Mn2ZrSnO6 [R3] by HSE06 → maximum absolute site-projected moment within Mn spheres 4.19 μ_B
InFeBa2O6 [Fm-3m, no. 225] by HSE06 → maximum absolute site-projected moment within Fe spheres 2.93 μ_B
C2H10Cl4CuN2 [P21/c] by HSE06 → maximum absolute site-projected moment within Cu spheres 0.65 μ_B
NaFe(SO4)F·2H2O [P21/m] by HSE06 → maximum absolute site-projected moment within Fe spheres 3.44 μ_B